Within r²SCAN+U, Cu₂InF₆ (P-1) is found to have a F 2p electron count per atom (filled states) of 5.6 and a band center ε_2p − E_VBM of occupied F states of -5.73 eV.

Tl₄PbTe₃ (I4/mcm) was studied in r²SCAN+rVV10, where its Tl 6s electron count per atom (filled states) equals 1.8, its band center ε_6s − E_VBM of occupied Tl states equals -5.30 eV, its Tl 6p electron count per atom (filled states) equals 1.2, its Pb 6s electron count per atom (filled states) equals 1.9, its band center ε_6s − E_VBM of occupied Pb states equals -7.95 eV and its Pb 6p electron count per atom (filled states) equals 1.7.

V₃Ga₂C (P4₁32) was studied in r2SCAN meta-GGA, where its V 3d electron count per atom (filled states) equals 3.9, its normalized first moment of the occupied V 3d projected density of states about E_F equals -2.29 eV, its Ga 4s electron count per atom (filled states) equals 1.0, its normalized first moment of the occupied Ga 4s projected density of states about E_F equals -8.24 eV, its Ga 4p electron count per atom (filled states) equals 2.5 and its normalized first moment of the occupied Ga 4p projected density of states about E_F equals -4.25 eV.

Within r²SCAN+rVV10, TlPaI₆ (C2/m) is found to have an I 5p electron count per atom (filled states) of 5.1 and a band center ε_5p − E_VBM of occupied I states of -1.42 eV.

Sc₃Pd₂Ge₄ (C2/m) was studied in r2SCAN meta-GGA, where its Sc 3d electron count per atom (filled states) equals 1.9, its normalized first moment of the occupied Sc 3d projected density of states about E_F equals -2.03 eV, its Pd 4d electron count per atom (filled states) equals 9.3, its normalized first moment of the occupied Pd 4d projected density of states about E_F equals -3.75 eV, its Ge 4s electron count per atom (filled states) equals 1.4 and its normalized first moment of the occupied Ge 4s projected density of states about E_F equals -9.05 eV.

Within r2SCAN meta-GGA, MnNiSb₄ (P2/m) is found to have a Mn 3d electron count per atom (filled states) of 5.6, a normalized first moment of the occupied Mn 3d projected density of states about E_F of -3.06 eV, a Ni 3d electron count per atom (filled states) of 8.9, a normalized first moment of the occupied Ni 3d projected density of states about E_F of -2.51 eV, a Sb 5s electron count per atom (filled states) of 1.8 and a normalized first moment of the occupied Sb 5s projected density of states about E_F of -9.40 eV.

Cr₂Mn₃C₂ (C2/c) was studied in r2SCAN meta-GGA, where its Cr 3d electron count per atom (filled states) equals 5.0, its normalized first moment of the occupied Cr 3d projected density of states about E_F equals -2.45 eV, its Mn 3d electron count per atom (filled states) equals 5.6, its normalized first moment of the occupied Mn 3d projected density of states about E_F equals -2.69 eV, its C 2p electron count per atom (filled states) equals 3.5 and its normalized first moment of the occupied C 2p projected density of states about E_F equals -4.91 eV.

Within r²SCAN+rVV10, C₁₆H₁₂N₂O (P1) is found to have a C 2p electron count per atom (filled states) of 2.8, a band center ε_2p − E_VBM of occupied C states of -4.61 eV, a H 1s electron count per atom (filled states) of 0.7, a band center ε_1s − E_VBM of occupied H states of -5.12 eV, an O 2p electron count per atom (filled states) of 4.2 and a band center ε_2p − E_VBM of occupied O states of -4.71 eV.

EuBiVO5 (P-1) was studied in r2SCAN meta-GGA, where its Eu 5d electron count per atom (filled states) equals 0.8, its normalized first moment of the occupied Eu 5d projected density of states about E_F equals -5.72 eV, its Eu 4f electron count per atom (filled states) equals 6.8, its normalized first moment of the occupied Eu 4f projected density of states about E_F equals -0.26 eV, its Bi 6s electron count per atom (filled states) equals 1.7 and its normalized first moment of the occupied Bi 6s projected density of states about E_F equals -10.87 eV.

Within r2SCAN meta-GGA, Hf₄AgAuN₂ (Amm2) is found to have a N 2p electron count per atom (filled states) of 4.1 and a normalized first moment of the occupied N 2p projected density of states about E_F of -5.68 eV.

Within r2SCAN meta-GGA, lanthanum ultraphosphate (P1) is found to have a La 5d electron count per atom (filled states) of 1.0, a band center ε_5d − E_VBM of occupied La states of -3.62 eV, a La 4f electron count per atom (filled states) of 0.2, a band center ε_4f − E_VBM of occupied La states of -2.40 eV, a P 3p electron count per atom (filled states) of 1.2 and a band center ε_3p − E_VBM of occupied P states of -5.95 eV.

VFe4Ga3 (Fmmm) was studied in r2SCAN meta-GGA, where its V 3d electron count per atom (filled states) equals 3.9, its normalized first moment of the occupied V 3d projected density of states about E_F equals -2.18 eV, its Fe 3d electron count per atom (filled states) equals 6.8, its normalized first moment of the occupied Fe 3d projected density of states about E_F equals -2.55 eV, its Ga 4s electron count per atom (filled states) equals 1.1 and its normalized first moment of the occupied Ga 4s projected density of states about E_F equals -7.74 eV.